With DFT-r2SCAN, we obtain for hexavanadium tridecaoxide (001) [C2/m] a surface energy of 0.4 J/m². With DFT-PBEsol, we obtain for Ag$_{3}$BaIn (100) [I4mm] (7.5 Å thick) a surface energy of 0.7 J/m². With r²SCAN+U, we obtain for the (001) surface of Li2NiO2 [Cmc21] (remark: may be polar) a surface energy of 0.7 J/m². Calculations on MnO$_{4}$Sc$_{2}$ (110) [Fd$\bar{3}$m] (a half-occupied layer of O termination above a half-occupied layer of Sc, a half-occupied layer of O and MnScO$_{2}$) with r²SCAN+U yield a surface energy of 1.8 J/m². With MACE-MPA-0 (machine-learned potential), we obtain for C$_{5}$Ta$_{2}$Zr$_{3}$ (100) [C2/m] (14.0 Å thick) a surface energy of 3.6 J/m². Calculations on ordered Zr$_{0.75}$Ti$_{0.25}$O$_{2}$ (001) [I$\bar{4}$2m] with DFT-r2SCAN yield a surface energy of 1.3 J/m². Calculations on the (10-10) surface of La6MoO12 [R-3] with r²SCAN+rVV10 yield a surface energy of 1.0 J/m². Calculations on C$_{2}$TiV$_{2}$ (0001) [R$\bar{3}$m] with DFT-r2SCAN yield a surface energy of 2.7 J/m². With r²SCAN+rVV10, we obtain for BiNaSn$_{2}$Te$_{4}$ (110) [P4/mmm] a surface energy of 0.4 J/m². With DFT-r2SCAN, we obtain for FLaSn (113) [P4/nmm] a surface energy of 0.5 J/m². With TM, we obtain for Ag$_{3}$Au$_{4}$In$_{2}$ (001) [C2/m] (8.4 Å thick) (remark: doubtful: it includes the strain energy of another functional's geometry) a surface energy of 1.3 J/m². Calculations on Ca$_{11}$Fe$_{2}$N$_{10}$ (11$\bar{2}$) [Cm] with DFT-r2SCAN (remark: may be polar) yield a surface energy of 0.9 J/m². Calculations on AuCMn$_{2}$ (11$\bar{2}$0) [R$\bar{3}$m] (7.2 Å thick) with DFT-PBEsol yield a surface energy of 2.2 J/m². Calculations on the (30-1) surface of YAl31Sb16P16 [C2] with DFT-r2SCAN yield a surface energy of 0.8 J/m². With DFT-r2SCAN, we obtain for MgO$_{5}$Zr$_{2}$ (110) [Cmcm] a surface energy of 0.9 J/m². With DFT-r2SCAN, we obtain for the (103) surface of Hg2GeSiP4 [I-4] (remark: may be polar) a surface energy of 0.7 J/m². With DFT-PBEsol, we obtain for Sc$_{4}$Se$_{3}$Si (001) [I4/mmm] a surface energy of 0.7 J/m². With DFT-r2SCAN, we obtain for N$_{2}$Np (111) [Fm$\bar{3}$m] a surface energy of 0.9 J/m². Calculations on Ga$_{4}$LaPd (110) [Cmcm] (12.5 Å thick) with DFT-PBEsol yield a surface energy of 1.2 J/m². Calculations on the (210) surface of Na3Co4Sn13 [Pm-3n] (no spin) with DFT-r2SCAN yield a surface energy of 0.7 J/m². Calculations on Ca$_{3}$GeS$_{4}$Y$_{2}$ (40$\bar{1}$) [Cm] with DFT-r2SCAN yield a surface energy of 0.6 J/m². With BLYP, we obtain for In$_{2}$SrY$_{3}$ (110) [Pmc2$_{1}$] (14.0 Å thick) (remark: doubtful: it includes the strain energy of another functional's geometry) a surface energy of 0.7 J/m². With DFT-PBEsol, we obtain for β-BFO (100) [Pnma] (11.1 Å thick) (remark: not the ground state; doubtful) a surface energy of 0.6 J/m². Calculations on AlMnPt$_{2}$ (100) [I4/mmm] with DFT-r2SCAN yield a surface energy of 1.3 J/m².